At the MACE-MPA-0 (machine-learned potential) level, ordered ZrSi1.5Ge2.5 in I-4m2, No. 119 (remark: doubtful: it relaxed to a cell whose proportions differ from the given one's by over 8%) shows a cell volume V of 478.0 Å³ and a number of atoms in the cell of 20. At the PET-OMat-S+D3(BJ) (machine-learned potential) level, HfS2 in C2/m, No. 12 shows a cell volume V (12 atoms) of 261.2 Å³. At the HSE06 level, LiIrSi2O6 in R3, No. 146 shows a cell volume V (hexagonal axes) of 254.8 Å³, a number of atoms in the cell of 30 and a volume per atom of 8.495 Å³. According to PBE+U, Sr3NiIrO6 in R-3c, No. 167 has a cell volume V (hexagonal axes) of 916.7 Å³ and a number of formula units Z of 6. At the LDA level, Ni4CdSb in C2/m, No. 12 (remark: doubtful) shows a cell volume V of 155.0 Å³ and a number of formula units Z of 2. According to r2SCAN+D3(BJ), CdSb2 in P4_32_12, No. 96 has a cell volume V of 847.0 Å³, a number of atoms in the cell of 24 and a volume per atom of 35.29 Å³. At the SevenNet-0 (machine-learned potential) level, Ba3Hf2ZrO9 in P-3m1 shows a cell volume V (Z = 1) of 225.3 Å³. At the r2SCAN level, KCoO3 in Pm-3m shows a cell volume V (5 atoms) of 54.95 Å³ and a volume per atom of 10.99 Å³. At the r2SCAN+rVV10 level, NaTlI in P4/nmm shows a cell volume V of 196.4 Å³ and a number of atoms in the cell of 6. At the r2SCAN level, AlPaO4 in I4_1/amd, No. 141 shows a cell volume V of 307.7 Å³, a number of atoms in the cell of 24 and a volume per atom of 12.82 Å³. According to r2SCAN, Sc8RhIn3 in P6_3mc, No. 186 has a cell volume V of 537.6 Å³ and a number of formula units Z of 2. According to r2SCAN+rVV10, BaAgSb in P6_3/mmc, No. 194 has a cell volume V (6 atoms) of 187.0 Å³.